{"compound": "C3HClS3", "space_group": "P21/c", "method": "r2SCAN+rVV10", "electrons per atom (filled shells, C 2p)": 3.0, "electrons per atom (filled shells, H 1s)": 0.6, "band centre from the valence band top (filled shells, H 1s) [eV]": -7.24, "electrons per atom (filled shells, S 3p)": 4.0, "band centre from the valence band top (filled shells, S 3p) [eV]": -3.32, "electrons per atom (filled shells, Cl 3p)": 5.0}
{"compound": "triclinic C13H13BrN2O3", "space_group": "P-1, #2", "method": "r2SCAN+rVV10", "electrons per atom (filled shells, C 2p)": 2.7, "band centre from the valence band top (filled shells, C 2p) [eV]": -4.73, "electrons per atom (filled shells, H 1s)": 0.6, "band centre from the valence band top (filled shells, H 1s) [eV]": -5.16, "electrons per atom (filled shells, O 2p)": 4.3, "band centre from the valence band top (filled shells, O 2p) [eV]": -3.79}
{"compound": "tetragonal GaLi2H5", "space_group": "I41/amd, #141", "method": "r²SCAN", "electrons per atom (filled shells, Ga 4s)": 0.9, "band centre from the valence band top (filled shells, Ga 4s) [eV]": -7.05, "electrons per atom (filled shells, Ga 4p)": 2.0, "band centre from the valence band top (filled shells, Ga 4p) [eV]": -2.74, "electrons per atom (filled shells, H 1s)": 1.3, "band centre from the valence band top (filled shells, H 1s) [eV]": -2.72}
{"compound": "hexagonal Al3AuSc3Si2", "space_group": "P-62m, #189", "method": "r²SCAN", "electrons per atom (filled shells, Si 3p)": 3.2, "band centre from the Fermi level (filled shells, Si 3p) [eV]": -3.60}
{"compound": "hexagonal BiNi2Te", "space_group": "P-6m2, #187", "method": "r²SCAN", "electrons per atom (filled shells, Te 5s)": 1.8, "band centre from the Fermi level (filled shells, Te 5s) [eV]": -12.32, "electrons per atom (filled shells, Te 5p)": 4.3, "band centre from the Fermi level (filled shells, Te 5p) [eV]": -4.39}
{"compound": "monoclinic Ba6O3NF2", "space_group": "C2/m, #12", "method": "r²SCAN", "electrons per atom (filled shells, F 2p)": 5.7, "band centre from the Fermi level (filled shells, F 2p) [eV]": -7.63}
{"compound": "monoclinic NbAlCa2O6", "space_group": "C2/m, #12", "method": "r²SCAN", "electrons per atom (filled shells, Al 3p)": 0.7, "band centre from the valence band top (filled shells, Al 3p) [eV]": -3.94, "electrons per atom (filled shells, Nb 4d)": 2.6, "band centre from the valence band top (filled shells, Nb 4d) [eV]": -3.77, "electrons per atom (filled shells, O 2p)": 5.1, "band centre from the valence band top (filled shells, O 2p) [eV]": -2.21}
{"compound": "orthorhombic Lu3O4Br", "space_group": "Cmcm, #63", "method": "r²SCAN", "electrons per atom (filled shells, Lu 5d)": 1.2, "band centre from the valence band top (filled shells, Lu 5d) [eV]": -2.34, "electrons per atom (filled shells, Lu 4f)": 14, "band centre from the valence band top (filled shells, Lu 4f) [eV]": -1.63, "electrons per atom (filled shells, O 2p)": 4.9, "band centre from the valence band top (filled shells, O 2p) [eV]": -1.81}
{"compound": "tetragonal SnRuY2C", "space_group": "P4/mmm, #123", "method": "r²SCAN", "electrons per atom (filled shells, Y 4d)": 2.0, "band centre from the Fermi level (filled shells, Y 4d) [eV]": -2.92, "electrons per atom (filled shells, Ru 4d)": 7.1, "band centre from the Fermi level (filled shells, Ru 4d) [eV]": -2.54, "electrons per atom (filled shells, Sn 5s)": 1.4, "band centre from the Fermi level (filled shells, Sn 5s) [eV]": -7.96}
{"compound": "Ta2VRu5", "space_group": "Pbam", "method": "r²SCAN", "electrons per atom (filled shells, Ta 5d)": 3.8, "band centre from the Fermi level (filled shells, Ta 5d) [eV]": -3.34, "electrons per atom (filled shells, V 3d)": 3.7, "band centre from the Fermi level (filled shells, V 3d) [eV]": -2.65, "electrons per atom (filled shells, Ru 4d)": 7.3, "band centre from the Fermi level (filled shells, Ru 4d) [eV]": -2.95}
{"compound": "monoclinic SnB12H12", "space_group": "C2/c, #15", "method": "r²SCAN", "electrons per atom (filled shells, Sn 5s)": 1.9, "band centre from the valence band top (filled shells, Sn 5s) [eV]": -3.58, "electrons per atom (filled shells, Sn 5p)": 0.9, "band centre from the valence band top (filled shells, Sn 5p) [eV]": -3.73, "electrons per atom (filled shells, B 2p)": 2.4, "band centre from the valence band top (filled shells, B 2p) [eV]": -2.98}
{"compound": "Li4AuTl3", "space_group": "P4/mmm", "method": "r²SCAN", "electrons per atom (filled shells, Au 5d)": 9.8, "band centre from the Fermi level (filled shells, Au 5d) [eV]": -4.38, "electrons per atom (filled shells, Tl 6s)": 1.5, "band centre from the Fermi level (filled shells, Tl 6s) [eV]": -6.48, "electrons per atom (filled shells, Tl 6p)": 2.3, "band centre from the Fermi level (filled shells, Tl 6p) [eV]": -2.35}